## LuRhGe (Pnma)
PBE results
conventional cell volume: 217.8 Å³
number of formula units Z: 4

## W2Se3S (Cm)
GFN1-xTB (tight binding) results
conventional cell volume: 218.9 Å³
number of atoms in the cell: 12

## Zr3PbC (No. 63)
r2SCAN results
conventional cell volume: 391.0 Å³
number of atoms in the cell: 20
volume per atom: 19.55 Å³

## Au7Sn2C (No. 64)
r2SCAN results
conventional cell volume: 3093 Å³
number of formula units Z: 16
volume per atom: 19.33 Å³